Computed values

r²SCAN+rVV10 predicts that CeSr3Na2S6 (#12) has a volume of the unit cell (Z = 2) of 600.7 Å³.

LAK gives GaRh2Zr (#139) a unit-cell volume of 130.0 Å³ and a number of formula units Z of 2.

DFT-PBEsol predicts that Al2Co3W (#123) has a unit cell volume of 70.13 Å³ and a number of formula units Z of 1.

DFT (LDA) predicts that Magnéli phase V5O9 has a cell volume (Z = 2) of 259.0 Å³ and a volume per atom of 9.250 Å³.

DFT (r2SCAN) gives SrCu4CS (#187) a conventional cell volume of 121.0 Å³ and a number of atoms in the cell of 7.

DFT (r2SCAN) gives Ga3Rh2RuZr3 (#189) a conventional cell volume (Z = 1) of 151.1 Å³.

DFT (r2SCAN) gives clinosafflorite (CoAs2) a cell volume of 184.0 Å³ and a number of atoms in the cell of 12.

r²SCAN+rVV10 gives Cr4Se3S3 (#36) a cell volume V of 737.6 Å³ and a number of formula units Z of 4.